DFT results

Calculations on Ca3LaP3 [#198] (600 K) with r2SCAN yield a median free path (heat carriers) of 9.0 nm, a median speed (heat carriers) of 2.6 km/s and a median lifetime (heat carriers) of 2.8 ps.

Calculations on V3F10 [Pmma] with HSE06 yield a computed band gap of 0.00 eV.

Calculations on H vacancy in C6H5Cl2NaO4S [P21/c] (site 4e at 0.26 0.67 0.75, in equilibrium with the phases into which the crystal would decompose) with r²SCAN+rVV10 with HSE06 band edges yield a formation energy with Fermi level at valence band top (charge 0) of 2.14 eV and a formation energy with Fermi level at valence band top (charge -1) of 5.36 eV.

Calculations on Ca2CoNi3 [#12] (+3.6% strain applied along the [010] axis) with PBEsol yield a longest distance from Co to its first shell of neighbours of 2.487 Å and a mean transverse strain of -0.912 %.

Calculations on Li2PuSbS4 [#10] with r2SCAN yield an energy of formation of -1.32 eV per atom.

Calculations on In0.4375Ga0.5625P/Ge on Ge(110) with HSE06 + SOC (remark: this method failed a lab check: barrier for electrons) yield an electron barrier from the first layer into the second of -0.223 eV.

Calculations on LaIrPd2Al4 [#166] with r2SCAN yield a quadrupole coupling size (Pd) of 45.9 MHz and a highest NQR line (Pd) of 13.8 MHz.

Calculations on InSbS3 [#62] with HSEsol yield an energy of formation of -0.50 eV per atom.

Calculations on KZnPuSe3 [Cmcm] with r²SCAN+rVV10 yield a net moment of 0.83 μB per atom.

Calculations on RbCuSe [#194] with LDA yield a volume of 24.1 Å³ per atom.

Calculations on Mo3WS12 [#1] with PBEsol (remark: without LO-TO splitting) yield a top optical phonon of 555 cm⁻¹.

With r²SCAN+U, we obtain for CoMn2O5 [#74] a density of 4.87 g/cm³ and an energy above competing phases of 55 meV/atom.

Calculations on C14H12B2O4 [#14] with r²SCAN+rVV10 yield an electrons per atom (filled shells, C 2p) of 2.9, a band centre from the valence band top (filled shells, C 2p) of -4.54 eV, an electrons per atom (filled shells, H 1s) of 0.6, a band centre from the valence band top (filled shells, H 1s) of -6.29 eV, an electrons per atom (filled shells, B 2p) of 1.3 and a band centre from the valence band top (filled shells, B 2p) of -5.63 eV.

Calculations on WRh [#51] (ISPIN = 1) with r2SCAN yield a density of 16.29 g/cm³, a cohesive energy of 6.85 eV/atom and a states at Fermi level of 0.689 per eV per atom.

With r2SCAN, we obtain for Ca3Ce2ZrN6 [#12] an energy above hull of 9 meV/atom, a cohesive energy of 5.65 eV/atom and a density of 5.37 g/cm³.

With r2SCAN, we obtain for the (11-20) CaAl3 surface [#166] a surface energy of 0.93 J/m².